Calculated properties

r²SCAN+U predicts that rhombohedral BiNiO3 (space group R-3, No. 148) has a conventional cell volume (hexagonal axes) of 376.8 Å³ and a number of formula units Z of 6.
PBEsol predicts that spinel CdRh2O4 has a conventional cell volume (56 atoms) of 671.5 Å³.
PBEsol predicts that Rb3NbO8 (space group I-42m) has a conventional cell volume (24 atoms) of 388.0 Å³.
PBEsol gives monoclinic K2LaAlTe4 (space group C2/m, No. 12) a conventional cell volume of 542.7 Å³ and a number of formula units Z of 2.
PBEsol gives tetragonal Li2FeCoO4 (space group I-4m2, No. 119) a conventional cell volume (16 atoms) of 127.9 Å³.
HSE06 gives hexagonal LaTa3O6 (space group P6_3/mcm, No. 193) a conventional cell volume of 269.4 Å³, a number of formula units Z of 2 and a volume per atom of 13.47 Å³.
SevenNet-l3i5 (machine-learned potential) predicts that monoclinic AgInTe2 (space group P2_1, No. 4) has a conventional cell volume (16 atoms) of 562.5 Å³.
r2SCAN predicts that orthorhombic Bi2ClF5 (space group Immm, No. 71) has a conventional cell volume of 255.0 Å³ and a number of formula units Z of 2.